Formula, Method, Energy relative to the initial configuration [eV]
"Si: the Si(001) surface with 1 Cl and 2 H added, structure 8a4195", PBEsol, -5.91